## CuLaSrS3 (Pnma, orthorhombic)
r2SCAN meta-GGA results
shear elastic modulus: 37.5 GPa
Young's modulus E: 95.1 GPa
Poisson's ratio: 0.27
crystallographic density Dx: 4.77 g/cc
bulk modulus B: 68.2 GPa
universal anisotropy index A^U: 0.16

## V5P3N (P63/mcm, hexagonal)
r2SCAN meta-GGA results
compression modulus: 198 GPa

## ordered CdGeAs1.5P0.5 (C2, monoclinic)
r²SCAN+rVV10 results
compression modulus: 67 GPa

## α-Cu2BaS2
r²SCAN shifted to the HSE06 gap results
static index of refraction (electronic only): 2.69
ε∞: 7.24
refractive index at 589 nm: 3.02
zero-frequency electronic birefringence Δn(0): 0.175
double refraction for 589 nm light: 0.242
lowest photon energy with direct absorption coefficient α_dir ≥ 1 μm⁻¹: 2.19 eV

## Ga6In2CdZn3Sr3 (C2, monoclinic)
PET-MAD-S 1.6 (machine-learned potential) results
isotropic shear modulus μ (Hill approximation): 33.56 GPa
E_VRH: 82.80 GPa
maximum phonon frequency at Γ (simulation cell): 219.0 1/cm
mixing energy relative to SrZnInGa2 and SrZnCdGa2 in the Imm2 structure: -1.913 meV atom⁻¹
ν (Hill average): 0.234
longitudinal sound speed in the polycrystalline material: 3.962 km s⁻¹

## Ir2BaSi2 (P21/c, monoclinic), isolated As impurity
r2SCAN meta-GGA results
remark: it replaces Si
enthalpy of dissolution per solute atom at saturation: 0.14 eV
change in volume on solute incorporation: 2.7 Å³ per solute atom

## Co10SnB3 (Fm-3m)
r2SCAN meta-GGA results
shear elastic modulus: 82 GPa

## Al6B (P-3m1, trigonal)
r2SCAN meta-GGA results
crystallographic density Dx: 2.81 g/cc
decomposition energy (negative if stable): 22 meV atom⁻¹
E_coh: 3.95 eV per atom
total DOS at the Fermi energy: 0.31 per eV per atom

## CeRuSi3 (I4mm)
r2SCAN meta-GGA results
crystallographic density Dx: 6.18 g/cc

## cesium tetrathioantimonate (Pnma, orthorhombic)
r²SCAN+rVV10 results
phonon contribution to the Helmholtz free energy (T = 50 K): 24 meV atom⁻¹
phonon contribution to the Helmholtz free energy (T = 100 K): 16 meV atom⁻¹
phonon contribution to the Helmholtz free energy (T = 200 K): -14 meV atom⁻¹
phonon contribution to the Helmholtz free energy (T = 298 K): -54 meV atom⁻¹
phonon contribution to the Helmholtz free energy (T = 600 K): -221 meV atom⁻¹
phonon contribution to the Helmholtz free energy (T = 1000 K): -501 meV atom⁻¹

## C3H11MnNO8P2 (P-1, triclinic)
r²SCAN+U+rVV10 results
N 2p PDOS per atom integrated over occupied states: 3.8
centroid of the occupied N 2p PDOS (E_VBM = 0): -7.94 eV
H 1s PDOS per atom integrated over occupied states: 0.5
centroid of the occupied H 1s PDOS (E_VBM = 0): -7.01 eV
Mn 3d PDOS per atom integrated over occupied states: 5.2
centroid of the occupied Mn 3d PDOS (E_VBM = 0): -1.96 eV

## Ga2ScY2 (C2/m, monoclinic)
r2SCAN meta-GGA results
magnetization M: 0.2 Bohr magnetons per atom